{"compound": "Sc₄AlN₅", "space_group": "R3̄m", "method": "LDA", "unit cell volume (hexagonal axes) [Å³]": 309.7, "number of formula units Z": 3}
{"compound": "Zn₃In₂S₆", "space_group": "P3m1", "method": "PBE+D3", "unit cell volume (11 atoms) [Å³]": 235.7, "volume per atom [Å³]": 21.43}